Q: What does r²SCAN+rVV10 with HSE06 band edges give for calcium on the boron site in h-BN (in the growth that favours it most)?
A: The defect formation energy with EF halfway between the VBM and CBM is 5.26 eV.

Q: What does r²SCAN+U give for Ca1 F6 Li1 Ti1 (Cc)?
A: The valence band edge splitting ΔEv between spin channels is 4.53 eV and the absolute difference between majority- and minority-spin CBM energies is 0.65 eV.

Task: estimate the r2SCAN meta-GGA result for Co1 Fe1 Gd2 Si2 (P-4m2).
Answer: ħω_p 3.15 eV, vF,rms 3.16 ×10⁵ m/s, λ × ρ0 16.4 ×10⁻¹⁶ Ω m², min. plasma freq. 2.48 eV, ωp,max 3.44 eV and best-axis ρλ 14.0 ×10⁻¹⁶ Ω m²

Task: estimate the HSE06 with spin–orbit coupling result for conduction-band electrons in ordered Sr₀.₇₅Ca₀.₂₅TiO₃ (C2).
Answer: 900 K Seebeck coefficient when doped to 1e+18 carriers per cubic centimeter -760 μV K⁻¹, 900 K Seebeck coefficient when doped to 1e+19 carriers per cubic centimeter -562 μV K⁻¹, 900 K Seebeck coefficient when doped to 1e+20 carriers per cubic centimeter -365 μV K⁻¹ and 900 K Seebeck coefficient when doped to 1e+21 carriers per cubic centimeter -175 μV K⁻¹

Task: estimate the r2SCAN meta-GGA result for chalcopyrite CuInSe₂ (at 300 K).
Answer: frequency ω at which the normalized cumulative κL reaches 50% 25 cm⁻¹ and frequency ω at which the normalized cumulative κL reaches 90% 65 cm⁻¹

Task: estimate the HSE06 hybrid DFT result for Cd2 Hf1 Nb1 O6 (R-3).
Answer: computed band gap Eg 3.49 eV

Task: estimate the r²SCAN+U and HSE06 result for BaFe2O(BO3)2 (R32).
Answer: highest infrared-active longitudinal optical mode frequency 1369 cm⁻¹

Task: estimate the r²SCAN+U result for CeZrV2O6 (R3).
Answer: zz component of the Zr electric-field-gradient tensor in its principal axis system 8.46 ×10²¹ V/m², zirconium electric field gradient (EFG) asymmetry parameter 0.00, Zr quadrupolar coupling magnitude 36.0 MHz and position of the highest-frequency peak in the zirconium NQR spectrum 10.8 MHz

Q: What does r²SCAN+rVV10 give for NaAgPtBr6 (P-31c)?
A: The zz component of the Br electric-field-gradient tensor in its principal axis system is 57.0 ×10²¹ V/m², the bromine electric field gradient (EFG) asymmetry parameter is 0.32, the Br quadrupolar coupling magnitude is 425 MHz and the position of the highest-frequency peak in the bromine NQR spectrum is 216 MHz.

Q: What does r2SCAN meta-GGA give for N3 Zr4 (C2/m)?
A: The CIE 1976 lightness is 75, the color coordinate a* is 1, the b* (CIELAB color) is 6 and the C* value in CIELAB color space is 7.

Q: What does r2SCAN meta-GGA give for Ca3 O7 Zr2 (Cmcm)?
A: The m*h,∥c is 2.1 m_0, the mh* along b is 2.8 m_0 and the m*h,a is 5.5 m_0.

Q: What does r2SCAN meta-GGA give for Ba1 Br1 H1 O1 (P6₃mc)?
A: The E_above_hull is 18 meV per atom, the cohesive energy (E_coh) is 4.33 eV atom⁻¹ and the density is 4.09 g/cc.